Simulation summary

DFT (r2SCAN) run on Cr₂AlB₂ [No. 65] (remark: With all its spins parallel, the crystal lies 4.6 meV per spin above this order in r2SCAN, which is far more than in the model. So its spins don't follow the model, and none of these values can be relied on) finished: mean Cr spin magnetic moment including the spin polarization it induces = 0.78 μB
DFT (r2SCAN) run on LaCoIr [No. 12] finished: mean Co spin magnetic moment including the spin polarization it induces = 1.42 μB
r²SCAN+U run on Ba₂GdMoO₆ [No. 12] finished: mean Gd spin magnetic moment including the spin polarization it induces = 7 μB, mean Mo spin magnetic moment including the spin polarization it induces = 1 μB
r²SCAN+U run on CuZnPdO4 [Imma] finished: mean Cu spin magnetic moment including the spin polarization it induces = 1 μB
r²SCAN+U+rVV10 run on Tl₃Cd₂MnCl₉ [No. 164] finished: mean Mn spin magnetic moment including the spin polarization it induces = 5 μB
r²SCAN+U run on Zn₂VWO₆ [No. 14] finished: mean V spin magnetic moment including the spin polarization it induces = 2 μB, mean W spin magnetic moment including the spin polarization it induces = 1 μB
DFT (r2SCAN) run on Sr₂AgF₆ [No. 2] finished: mean Ag spin magnetic moment including the spin polarization it induces = 1 μB
r²SCAN+U run on SrLaCoRuO₆ [No. 7] finished: mean Co spin magnetic moment including the spin polarization it induces = 3 μB, mean Ru spin magnetic moment including the spin polarization it induces = 3 μB